- Na$_{2}$Ni$_{3}$S$_{4}$ [Fmmm, #69], element: Na: r²SCAN, harmonic lowest optical phonon frequency ω$_{opt}$(Γ) in r2SCAN (< 0 if imaginary) 41 cm⁻¹, r2SCAN wavenumber of the highest optical mode at Γ excluding the non-analytical term 387 cm⁻¹, ω$_{min}$ at cell-doubling q-points (r2SCAN, negative if imaginary) 11 cm⁻¹, wavenumber of the largest imaginary mode at the r²SCAN level (written as negative, 0 if absent) 0 cm⁻¹, highest r2SCAN phonon frequency 400 cm⁻¹, average phonon frequency (r2SCAN) 206 cm⁻¹